Computed values

## Ba2ScTaO6 [P4/mmm, tetragonal]
hybrid DFT (HSE06) results
cell volume (10 atoms): 139.4 Å³
volume per atom: 13.94 Å³

## OsPdBi [F-43m, cubic]
optB88-vdW results
unit cell volume: 256.9 Å³
number of formula units Z: 4

## ruthenium monoboride [P-6m2, hexagonal]
SevenNet-0 (machine-learned potential) results
unit-cell volume: 20.77 Å³
number of atoms in the cell: 2

## TaNbO5 [Pm]
DFT-PBE results
unit cell volume: 98.73 Å³
number of formula units Z: 1

## V2CS [P63/mmc, hexagonal]
HSE12s results
unit cell volume (8 atoms): 88.61 Å³

## Ta2Ga3Al3 [P-4m2]
DFT (r2SCAN) results
volume of the unit cell (8 atoms): 124.6 Å³

## ZrPd4Au4 [I4/mmm]
PET-OMat-S (machine-learned potential) results
unit cell volume: 305.2 Å³
number of formula units Z: 2

## Be2SnGeP2As2 [C2, monoclinic]
DFT (LDA) results
cell volume V: 308.0 Å³
number of atoms in the cell: 16

## HgZnO2 [R-3m, rhombohedral]
DFT (r2SCAN) results
cell volume (hexagonal axes): 161.4 Å³
number of atoms in the cell: 12

## AlInO3 [P63/mmc, hexagonal]
DFT-PBE results
unit cell volume: 112.5 Å³
number of formula units Z: 2

## Cd2Sn2S3Te [P4mm, tetragonal]
SevenNet-l3i5 (machine-learned potential) results
unit cell volume: 204.2 Å³
number of atoms in the cell: 8

## ScAl2 [P63/mmc, hexagonal]
DFT (r2SCAN) results
volume of the conventional unit cell (Z = 4): 215.6 Å³